First-principles data

Crystal; Space group; Case; Method; Remark; Result
Ca2NiIrO6; C2/m; -; r2SCAN+U; -; net magnetic moment 0.00 μB/atom
Cu2In2SiGeSe8; C2; -; B3PW91; -; theoretical band gap 2.19 eV
Na2O5Si2; P2_1/c, No. 14; -; r2SCAN; -; "vibrational free energy (50 K) 85 meV/atom; vibrational free energy (100 K) 84 meV/atom; vibrational free energy (200 K) 76 meV/atom; vibrational free energy (298 K) 61 meV/atom; vibrational free energy (600 K) -16 meV/atom; vibrational free energy (1000 K) -170 meV/atom"
Ca2BiTaO6; C2/m; -; MACE-MPA-0+D3(BJ) (machine-learned potential); without LO-TO splitting; highest zone-center phonon frequency 737 cm-1
Br5CePu; P2_1/m, No. 11; -; r2SCAN+rVV10; -; "site moments (Ce) 1.19 μB; site moments (Pu) 5.26 μB"
Ag2Au3S3; C2; -; r2SCAN+rVV10; -; "plasma frequency 2.10 eV; rms Fermi velocity 2.65 ×10⁵ m/s; resistivity times mean free path 32.3 ×10⁻¹⁶ Ω m²; lowest plasma frequency 1.34 eV; highest plasma frequency 2.84 eV; resistivity times mean free path along best axis 19.2 ×10⁻¹⁶ Ω m²"
Y3GeS2; P-3m1; -; r2SCAN; -; "unscreened plasma energy of free electrons 3.82 eV; least unscreened plasma energy over polarisations 3.57 eV; lowest plasmon 16.84 eV; sunlight absorbed by an opaque piece 59 %; daylight through a 10 nm film 47 %; width of hyperbolic range 0.00 eV"
TlYBeF6; P21/m; -; r2SCAN shifted to the HSE06 gap with spin–orbit coupling; -; "refractive index at long wavelengths 1.63; electronic permittivity 2.66; refractive index at 589 nm 1.65; birefringence at long wavelengths 0.016; birefringence at 589 nm 0.017; Abbe number 46"
AgCdIn2Pt2; P-4m2, No. 115; -; BEEF-vdW; -; volume 22.8 Å³/atom
CoTi2Zr; Cmcm, No. 63; -; r2SCAN; -; "field gradient Vzz (Zr) -7.02 ×10²¹ V/m²; field gradient's asymmetry (Zr) 0.65; quadrupole coupling size (Zr) 29.9 MHz; highest NQR line (Zr) 8.38 MHz; field gradient Vzz (Ti) 3.42 ×10²¹ V/m²; field gradient's asymmetry (Ti) 0.30"
Ba2CaSb2; I-42d, No. 122; no spin; r2SCAN+rVV10; -; volume 39.7 Å³/atom
Fe2IrRhTi4; P4/mmm, No. 123; 1 + 1 superlattice; MACE-MPA-0 (machine-learned potential); -; bulk modulus 175 GPa
Ge4Se7Te; P3m1, No. 156; -; MACE-MPA-0 (machine-learned potential); -; formation energy -0.12 eV/atom
Se2Te; C2, No. 5; at 2 GPa; r2SCAN+rVV10; -; theoretical smallest direct gap 0.468 eV
LiLa2FeO6; R-3; -; r2SCAN+U; -; bulk modulus 128 GPa
Al16Pd7Sc6; Fm-3m, No. 225; -; r2SCAN; -; "log moment slope with log volume -0.29; hydrostatic bulk modulus 123 GPa"
sarabauite CaO10S6Sb10; -; Sb vacancy defect (VSb), site 8f at 0.23 0.41 0.13, in the growth that favours it most; r2SCAN with HSE06 band edges; The perfect crystal gains by a distortion that a defect or a carrier set off in another calculation, so it is probably unstable at 0 K, and these numbers are for the undistorted form; "formation energy with Fermi level at valence band top (charge +3) -0.65 eV; formation energy with Fermi level at valence band top (charge +1) 0.32 eV; formation energy with Fermi level at valence band top (charge -1) 2.46 eV; formation energy with Fermi level at valence band top (charge -3) 5.07 eV"
Y3(BO3)S3; P-1; -; r2SCAN; -; "elastic constant (C44) 48.5 GPa; elastic constant (C55) 58.1 GPa; elastic constant (C66) 48.1 GPa; elastic constant (C14) -2.8 GPa; elastic constant (C15) 9.4 GPa; elastic constant (C16) 2.1 GPa"
SeTe; P1, No. 1; -; HSE06 with spin–orbit coupling; -; undoped Seebeck coefficient (900 K) 90 μV/K
ScMg3Pd3; R3m; -; r2SCAN; -; "reflectance (450 nm) 53 %; reflectance (550 nm) 65 %; reflectance (633 nm) 72 %; reflectance (650 nm) 73 %"
Ru3Al2Si3; P-1; holes; HSE06 with spin–orbit coupling; -; "highest power factor over relaxation time (300 K) 6.4 ×10¹⁰ W/(m K² s); highest power factor over relaxation time (600 K) 19 ×10¹⁰ W/(m K² s); highest power factor over relaxation time (900 K) 33 ×10¹⁰ W/(m K² s)"
Ba11S26Ta6; P1, No. 1; -; r2SCAN+rVV10; -; "elastic constant (C44) 11.1 GPa; elastic constant (C55) 11.0 GPa; elastic constant (C66) 20.3 GPa; elastic constant (C14) 1.2 GPa; elastic constant (C15) 2.2 GPa; elastic constant (C16) -1.5 GPa"
CS2; Pnma; -; r2SCAN+D3(BJ); -; volume 26.0 Å³/atom
O3Sr4; C2/m, No. 12; -; r2SCAN; the magnetic order is undecided; net magnetic moment 0.02 μB/atom
Cs2Te5; C2/m, No. 12; -; r2SCAN; doubtful: differences from other cells or methods may come from unequal k-meshes, smearings or other settings; "mean linear thermal expansion coefficient at 300 K 32.31 10⁻⁶/K; mean Grüneisen parameter at 300 K 1.371"
melt-quenched amorphous Al0.53Hf0.29Si0.18O1.73; -; -; r2SCAN+rVV10; a learned potential made the glass; "Cahill-Pohl minimum thermal conductivity at 300 K 1.1 W/(m K); Cahill-Pohl minimum thermal conductivity at high temperature 1.3 W/(m K); longitudinal speed of sound 5.86 km/s; transverse speed of sound 3.15 km/s"
KLaO3Pd; C2/m, No. 12; -; r2SCAN; -; "electron Frohlich coupling 2.25; electron polaron binding 106 meV; electron polaron mass 1.2 m_e; hole Frohlich coupling 4.91; hole polaron binding 252 meV; mean longitudinal polar phonon 46 meV"
CaP2SrZn; Cmc2_1, No. 36; self-trapped hole; r2SCAN; no self-trapped carrier was found; trapping energy 0.00 eV
wurtz-kesterite Cu2S4SiZn; -; Cu 2p core level, reference: copper, in space group 225; r2SCAN; -; "binding energy from the valence band top 932.26 eV; binding energy shift -0.44 eV; initial state part of the shift -1.58 eV; screening part of the shift 1.15 eV"
AgLa2Ni4Sn3; P-4m2, No. 115; -; r2SCAN; -; "unscreened plasma energy of free electrons 3.78 eV; least unscreened plasma energy over polarisations 2.82 eV; lowest plasmon 12.79 eV; plasmonic quality −ε1/ε2 at 633 nm 0.21; sunlight absorbed by an opaque piece 44 %; daylight through a 10 nm film 36 %"
AuAg4Zn4; I4/mmm; -; MACE-MPA-0 (machine-learned potential); doubtful: it relaxed to a cell whose proportions differ from the given one's by over 8%; lowest optical phonon at the zone centre (negative if imaginary) 30.73 cm⁻¹
Au2La6NO; P2_1/c, No. 14; -; r2SCAN+rVV10; -; states at the Fermi level 0.62 per eV per atom